Calculated properties

Ba2Eu3Si7 (space group P-62m) / DFT (r2SCAN) / shortest Si–Si distance: 2.38 Å / first-neighbor distance r(Eu–Si): 3.11 Å / first-neighbor distance r(Ba–Si): 3.49 Å
diamond-cubic germanium, 600 K / DFT (r2SCAN) / lattice component of thermal conductivity (κl): 29 W/(m K) / lattice thermal conductivity without isotope scattering: 30 W/(m K) / lattice thermal conductivity at a grain size of 100 nm: 13 W/(m K) / lattice contribution to the thermal diffusivity: 16 mm²/s / isochoric volumetric heat capacity: 1.78 MJ/(m³ K) / anharmonic phonon linewidth as a percentage of phonon frequency (weighted by heat capacity): 0.99
Nd7S6Cl9 (space group P2/c), (100) surface, ending in half a plane of Cl over Cl and Nd / r2SCAN+rVV10 (remark: 4f levels left out) / scalar surface stress ½ Tr f (positive if tensile): 0.1 N/m
LiZr2(PO4)3 (lithium zirconium phosphate) (space group No. 14) / DFT (r2SCAN) / EFG Vzz (Li): -0.116 ×10²¹ V/m² / η of the EFG at Li: 0.75 / absolute value of the nuclear quadrupole coupling constant of lithium: 0.112 MHz / highest pure quadrupole resonance frequency of lithium: 0.061 MHz
CH7F5N6O2S (space group P-1) / r2SCAN+rVV10 / K/G: 2.40 / longitudinal elastic wave velocity (vl): 3.65 km/s / shear wave velocity: 1.89 km/s / mean sound velocity vm: 2.11 km/s / Debye temperature TD: 299 K / minimum phonon thermal conductivity: 0.94 W/(m K)
Sr2CoZnN (space group No. 123) / DFT (r2SCAN) / η of the EFG at Zn: 0.00 / absolute value of the nuclear quadrupole coupling constant of zinc: 6.64 MHz / highest pure quadrupole resonance frequency of zinc: 1.99 MHz / EFG Vzz (N): -2.67 ×10²¹ V/m² / η of the EFG at N: 0.00 / absolute value of the nuclear quadrupole coupling constant of nitrogen: 1.32 MHz
amorphous Zr0.6Nb0.4O2.2 on 4H-SiC / r2SCAN with hybrid band edges (remark: a learned potential made the glass) / ΔEv (semiconductor relative to the insulator): 2.18 eV
Pb4Sn2S3Se3 (space group No. 12) / TASK / computed energy band gap: 0.8 eV
Y6CoAs2 (space group No. 44) / DFT (r2SCAN) / enthalpy of formation: -0.7 eV atom⁻¹
CaNiN2 (space group No. 38) / DFT (r2SCAN) / volume: 12 Å^3/atom
Ti4InSnC2 (space group No. 187) / DFT (r2SCAN) / D(E) averaged from about 0.2 eV below to about 0.2 eV above EF: 0.358 states/eV per atom
α-Sr2CrO4 (space group I4/mmm), (001) surface, ending in O over Sr / r2SCAN+U / site-projected magnetic moment of the outermost Cr atoms: 1.66 μ_B
BaAu2GeSe2S2 (space group No. 5), holes / r2SCAN with spin–orbit coupling (remark: The undoped crystal's own electrons and holes change the coefficient by 10 μV/K or more up to 10¹⁸ per cm³ at 900 K, and the second set's often at heavier doping and lower temperature too. Those values hang on the gap, and on giving electrons and holes the same relaxation time. r2SCAN usually makes a gap too narrow. HSE06 gives these bands a gap of 1.38 eV) / Seebeck coefficient at 600 K and a carrier concentration of 1e+18 cm⁻³: 521 uV/K / Seebeck coefficient at 600 K and a carrier concentration of 1e+19 cm⁻³: 324 uV/K / Seebeck coefficient at 600 K and a carrier concentration of 1e+20 cm⁻³: 143 uV/K / Seebeck coefficient at 600 K and a carrier concentration of 1e+21 cm⁻³: 35 uV/K
ZnTl2SnP4 (space group No. 121) / MACE-MPA-0 (machine-learned potential) / volume: 25 Å^3/atom
CaSn2O4 (space group No. 74), electrons / HSE06 with spin–orbit coupling / maximum power factor per unit relaxation time (PF/τ) at 300 K: 12 ×10¹⁰ W/(m K² s) / maximum power factor per unit relaxation time (PF/τ) at 600 K: 30 ×10¹⁰ W/(m K² s) / maximum power factor per unit relaxation time (PF/τ) at 900 K: 47 ×10¹⁰ W/(m K² s)
Ti2Cu3 (space group No. 139) / DFT (r2SCAN) / shortest Cu–Cu distance: 2.52 Å / first-neighbor distance r(Ti–Cu): 2.62 Å